DFT results

ζ-Ti4N3
functional: r2SCAN with the coupling to phonons
Sommerfeld coefficient γ (r2SCAN, SOC-corrected where applicable): 11.27 mJ/(mol K²)

CuS in R-3m, spin-orbit: if heavy
functional: r2SCAN with the coupling to phonons
Sommerfeld coefficient γ (r2SCAN, SOC-corrected where applicable): 7.08 mJ/(mol K²)

Sc4ZnAl3 in Im-3m, spin-orbit: if heavy
functional: r2SCAN with the coupling to phonons
Sommerfeld coefficient γ (r2SCAN, SOC-corrected where applicable): 9.38 mJ/(mol K²)

ErCu2In in Fm-3m
functional: r2SCAN with the coupling to phonons
Sommerfeld coefficient γ (r2SCAN, SOC-corrected where applicable): 4.46 mJ/(mol K²)

LuTiB4 in P6/mmm
functional: Eliashberg theory (on r2SCAN's linear response, with PBEsol's spin-orbit correction)
Sommerfeld coefficient γ (r2SCAN, SOC-corrected where applicable): 4.03 mJ/(mol K²)
anisotropic Eliashberg T_c (r2SCAN, with any spin-orbit correction): 0.0 K
r2SCAN electron-phonon coupling constant λ including any spin-orbit correction: 0.26
r2SCAN-based isotropic Migdal–Eliashberg critical temperature corrected for spin-orbit interaction where applicable: 0.0 K
λ_ep⟨(ħω)²⟩: 845 meV²
logarithmic average phonon frequency ω_log in r2SCAN, including any spin-orbit correction: 44.2 meV

ScTi4C5 in I4/m, spin-orbit: if heavy
functional: r2SCAN with the coupling to phonons
Sommerfeld coefficient γ (r2SCAN, SOC-corrected where applicable): 7.29 mJ/(mol K²)

Ni7InAs2 in I4/mmm
functional: r2SCAN with the coupling to phonons
Sommerfeld coefficient γ (r2SCAN, SOC-corrected where applicable): 18.50 mJ/(mol K²)

Ti6AlGe in P-6m2
functional: r2SCAN with the coupling to phonons
Sommerfeld coefficient γ (r2SCAN, SOC-corrected where applicable): 17.80 mJ/(mol K²)

Sc4SbTe3 in I4/mmm
functional: Eliashberg theory (on r2SCAN's linear response, with PBEsol's spin-orbit correction)
Sommerfeld coefficient γ (r2SCAN, SOC-corrected where applicable): 14.95 mJ/(mol K²)
anisotropic Eliashberg T_c (r2SCAN, with any spin-orbit correction): 0.7 K
r2SCAN electron-phonon coupling constant λ including any spin-orbit correction: 0.40
r2SCAN-based isotropic Migdal–Eliashberg critical temperature corrected for spin-orbit interaction where applicable: 0.3 K
clean-limit London penetration depth (r2SCAN, with any spin-orbit correction): 58 nm
coherence length ξ of the defect-free superconductor from r2SCAN, with any correction for spin-orbit interaction: 2003 nm

SnP3 in R-3m
functional: Eliashberg theory (on r2SCAN's linear response, with PBEsol's spin-orbit correction)
Sommerfeld coefficient γ (r2SCAN, SOC-corrected where applicable): 2.72 mJ/(mol K²)
anisotropic Eliashberg T_c (r2SCAN, with any spin-orbit correction): 0.2 K
electron-phonon coupling constant λ: 0.36
superconducting transition temperature from isotropic Eliashberg theory: 0.1 K
clean-limit London penetration depth (r2SCAN, with any spin-orbit correction): 63 nm
coherence length ξ of the defect-free superconductor from r2SCAN, with any correction for spin-orbit interaction: 5990 nm

Ba2N in R-3m
functional: r2SCAN with the coupling to phonons
Sommerfeld coefficient γ (r2SCAN, SOC-corrected where applicable): 7.23 mJ/(mol K²)

ZrTa2C2 in Immm
functional: Eliashberg theory (on r2SCAN's linear response, with PBEsol's spin-orbit correction)
Sommerfeld coefficient γ (r2SCAN, SOC-corrected where applicable): 4.35 mJ/(mol K²)
anisotropic Eliashberg T_c (r2SCAN, with any spin-orbit correction): 0.0 K
electron-phonon coupling constant λ: 0.32
superconducting transition temperature from isotropic Eliashberg theory: 0.0 K
product λ⟨ω²⟩ of EPC constant and mean square phonon frequency in r2SCAN, with any SOC correction: 569 meV²
logarithmic average phonon frequency ω_log in r2SCAN, including any spin-orbit correction: 25.3 meV

CaIr2Ga2 in P4/nmm
functional: Eliashberg theory (on r2SCAN's linear response, with PBEsol's spin-orbit correction)
Sommerfeld coefficient γ (r2SCAN, SOC-corrected where applicable): 4.01 mJ/(mol K²)
anisotropic Eliashberg T_c (r2SCAN, with any spin-orbit correction): 0.0 K
electron-phonon coupling constant λ: 0.212
r2SCAN-based isotropic Migdal–Eliashberg critical temperature corrected for spin-orbit interaction where applicable: 0.0 K
product λ⟨ω²⟩ of EPC constant and mean square phonon frequency in r2SCAN, with any SOC correction: 51 meV²
ω_ln: 10.3 meV

Hf6CoBi2 in P-62m
functional: Eliashberg theory (on r2SCAN's linear response, with PBEsol's spin-orbit correction)
Sommerfeld coefficient γ (r2SCAN, SOC-corrected where applicable): 18.64 mJ/(mol K²)
anisotropic Eliashberg T_c (r2SCAN, with any spin-orbit correction): 1.3 K
electron-phonon coupling constant λ: 0.57
superconducting transition temperature from isotropic Eliashberg theory: 1.2 K
clean-limit London penetration depth (r2SCAN, with any spin-orbit correction): 77 nm
ξ_0 (clean limit): 274.8 nm

BaLa5In2 in P4/mmm, spin-orbit: if heavy
functional: r2SCAN with the coupling to phonons
Sommerfeld coefficient γ (r2SCAN, SOC-corrected where applicable): 98.93 mJ/(mol K²)

CuSb in P63/mmc
functional: Eliashberg theory (on r2SCAN's linear response, with PBEsol's spin-orbit correction)
Sommerfeld coefficient γ (r2SCAN, SOC-corrected where applicable): 3.43 mJ/(mol K²)
anisotropic Eliashberg T_c (r2SCAN, with any spin-orbit correction): 2.4 K
electron-phonon coupling constant λ: 0.65
superconducting transition temperature from isotropic Eliashberg theory: 2.2 K
r2SCAN pairing gap variation over the Fermi surface, with spin-orbit correction if any: 48 %
clean-limit London penetration depth (r2SCAN, with any spin-orbit correction): 35 nm

Ti2Nb2C3 in R-3m, spin-orbit: if heavy
functional: r2SCAN with the coupling to phonons
Sommerfeld coefficient γ (r2SCAN, SOC-corrected where applicable): 4.50 mJ/(mol K²)

YCBr in C2/m
functional: r2SCAN with the coupling to phonons
Sommerfeld coefficient γ (r2SCAN, SOC-corrected where applicable): 2.98 mJ/(mol K²)

Zr11N12 in P-3m1, spin-orbit: if heavy
functional: r2SCAN with the coupling to phonons
Sommerfeld coefficient γ (r2SCAN, SOC-corrected where applicable): 25.59 mJ/(mol K²)

V4C2P in Cmcm, spin-orbit: if heavy
functional: r2SCAN with the coupling to phonons
Sommerfeld coefficient γ (r2SCAN, SOC-corrected where applicable): 16.12 mJ/(mol K²)

Sc5Sn3 in P63/mcm
functional: Eliashberg theory (on r2SCAN's linear response, with PBEsol's spin-orbit correction)
Sommerfeld coefficient γ (r2SCAN, SOC-corrected where applicable): 15.05 mJ/(mol K²)
anisotropic Eliashberg T_c (r2SCAN, with any spin-orbit correction): 0.0 K
electron-phonon coupling constant λ: 0.19
r2SCAN-based isotropic Migdal–Eliashberg critical temperature corrected for spin-orbit interaction where applicable: 0.0 K
product λ⟨ω²⟩ of EPC constant and mean square phonon frequency in r2SCAN, with any SOC correction: 86 meV²
ω_ln: 18.0 meV

TiW3P4 in Pm
functional: Eliashberg theory (on r2SCAN's linear response, with PBEsol's spin-orbit correction)
Sommerfeld coefficient γ (r2SCAN, SOC-corrected where applicable): 20.56 mJ/(mol K²)
anisotropic Eliashberg T_c (r2SCAN, with any spin-orbit correction): 8.0 K
electron-phonon coupling constant λ: 1.06
superconducting transition temperature from isotropic Eliashberg theory: 7.2 K
r2SCAN pairing gap variation over the Fermi surface, with spin-orbit correction if any: 67 %
clean-limit London penetration depth (r2SCAN, with any spin-orbit correction): 95 nm

ScHfSn in P4/nmm
functional: Eliashberg theory (on r2SCAN's linear response, with PBEsol's spin-orbit correction)
Sommerfeld coefficient γ (r2SCAN, SOC-corrected where applicable): 4.24 mJ/(mol K²)
anisotropic Eliashberg T_c (r2SCAN, with any spin-orbit correction): 0.0 K
electron-phonon coupling constant λ: 0.25
r2SCAN-based isotropic Migdal–Eliashberg critical temperature corrected for spin-orbit interaction where applicable: 0.0 K
product λ⟨ω²⟩ of EPC constant and mean square phonon frequency in r2SCAN, with any SOC correction: 60 meV²
ω_ln: 12.8 meV

Hf6O in R-3
functional: Eliashberg theory (on r2SCAN's linear response, with PBEsol's spin-orbit correction)
Sommerfeld coefficient γ (r2SCAN, SOC-corrected where applicable): 5.11 mJ/(mol K²)
anisotropic Eliashberg T_c (r2SCAN, with any spin-orbit correction): 0.0 K
electron-phonon coupling constant λ: 0.21
superconducting transition temperature from isotropic Eliashberg theory: 0.0 K
product λ⟨ω²⟩ of EPC constant and mean square phonon frequency in r2SCAN, with any SOC correction: 47 meV²
logarithmic average phonon frequency ω_log in r2SCAN, including any spin-orbit correction: 12.0 meV